Calculated properties

LDA run on dhcp Al (P6₃/mmc) finished: unit cell volume (4 atoms) = 63.03 Å³, volume per atom = 15.76 Å³
r2SCAN+rVV10 run on Pt₂Sb₃Te (P2₁) finished: volume of the unit cell = 277.9 Å³, number of formula units Z = 2
LDA run on CaSbSe2F (P4/nmm) finished: unit-cell volume = 217.0 Å³, number of atoms in the cell = 10
GGA-PBEsol run on Sr₃PSb (Pmmn) finished: volume of the conventional unit cell = 332.8 Å³, number of formula units Z = 2
PET-OMat-S (machine-learned potential) run on Ce2FeAlO6 (P4/mmm) finished: cell volume (10 atoms) = 113.7 Å³, volume per atom = 11.37 Å³
r2SCAN+U run on FeZrNbO₆ (P4₂nm) finished: cell volume V (18 atoms) = 211.0 Å³, volume per atom = 11.72 Å³
HSE run on RbKCl₂F₁₂ (R3̄) finished: volume of the conventional unit cell (hexagonal axes) = 752.1 Å³, number of formula units Z = 3, volume per atom = 15.67 Å³
GGA-PBEsol run on Sb₂Te₅ (Fdd2) finished: conventional cell volume = 2167 Å³, number of formula units Z = 8, volume per atom = 38.70 Å³